Simulation summary

crystal  space group  method  remark  result
Mo6PtGa  Pm-3  PBEsol  -  conventional cell volume (Z = 1) 120.4 Å³
Na2Hf2ZrS6  C2/m  r2SCAN  -  volume of the unit cell 468.2 Å³; number of atoms in the cell 22
MnRuFeAl  F-43m  optPBE-vdW  not the ground state  unit cell volume (Z = 4) 200.3 Å³
Li5Ag5Cu2Se6  C2  r2SCAN  -  cell volume (Z = 2) 686.2 Å³
Ag6HgGa  P4/mmm  PBEsol  -  volume of the unit cell (8 atoms) 135.9 Å³
ordered Hf0.5Zr0.5O2  P4/nbm  r2SCAN  -  unit cell volume (12 atoms) 131.7 Å³
MoAlGe  Fmm2  r2SCAN  -  cell volume V 180.2 Å³; number of formula units Z 4
Cu5AlS4  P-42m  r2SCAN  -  unit cell volume (10 atoms) 158.3 Å³
HfZrN  Pm  PET-OMat-S (machine-learned potential)  -  unit cell volume 190.0 Å³; number of formula units Z 4
defect chalcopyrite ZnGa2S4  I-4  BEEF-vdW  -  volume of the conventional unit cell 305.4 Å³; number of atoms in the cell 14
GaAl6PAs6  Imm2  PBE  -  cell volume V 648.7 Å³; number of atoms in the cell 28
Mg2SnGeP4  I-4  r2SCAN  -  unit cell volume 375.7 Å³; number of formula units Z 2
CsB3O5  P212121  optB86b-vdW  -  unit cell volume (36 atoms) 482.0 Å³
ordered Sc0.75Al0.25N  R-3m  PET-MAD-S 1.6+D3(BJ) (machine-learned potential)  -  cell volume (hexagonal axes) 497.8 Å³; number of atoms in the cell 48
Au5HgSbO6  P-31c  PBE  -  volume of the unit cell (Z = 2) 396.8 Å³; volume per atom 15.26 Å³
FeGaN2  Pna21  r²SCAN+rVV10  -  volume of the unit cell (Z = 4) 180.6 Å³
LiHfPdIn  F-43m  BLYP+SOC  -  conventional cell volume 288.3 Å³; number of atoms in the cell 16
SnBiO4  I-4m2  optB88-vdW  -  cell volume 199.7 Å³; number of formula units Z 2; volume per atom 16.64 Å³
YCuOTe  P4/nmm  PET-OMat-S (machine-learned potential)  -  cell volume V 151.0 Å³; number of formula units Z 2; volume per atom 18.88 Å³
Li2InGaO4  I-4  HSE06  -  conventional cell volume 189.0 Å³; number of formula units Z 2
Nb6V  R-3  PET-OMAD-S (machine-learned potential)  -  unit cell volume (hexagonal axes) 355.5 Å³; number of formula units Z 3
Sr3YMg8(PO4)8  P3  PBE0  -  unit cell volume 709.3 Å³; number of atoms in the cell 52
NaGaH4  Cmcm  PET-MAD-S 1.6+D3(BJ) (machine-learned potential)  -  unit-cell volume 304.5 Å³; number of formula units Z 4
tausonite (SrTiO3)  -  LDA+U  -  cell volume V (5 atoms) 58.51 Å³
Na2MgSiO4  Pc  r2SCAN  -  conventional cell volume 200.6 Å³; number of formula units Z 2
Al2PSb  I-42d  LDA  -  cell volume 380.4 Å³; number of formula units Z 4
Ca2LaNbO6  P4/mmm  MACE-MPA-0 (machine-learned potential)  -  unit-cell volume 162.2 Å³; number of formula units Z 1; volume per atom 16.22 Å³
MgZnS2  I-42d  PET-OMat-S (machine-learned potential)  -  cell volume V 346.2 Å³; number of formula units Z 4
Ba4SbOTe  Cmcm  r²SCAN+rVV10  -  unit-cell volume (28 atoms) 996.8 Å³
V2WOs  Fm-3m  r2SCAN  -  volume of the conventional unit cell 222.7 Å³; number of atoms in the cell 16
BaSrRu2Ir2O12  C2  r2SCAN  doubtful  unit cell volume 520.7 Å³; number of formula units Z 2; volume per atom 14.46 Å³
Th3Te  Pbcm  PBEsol  -  volume of the unit cell (16 atoms) 494.2 Å³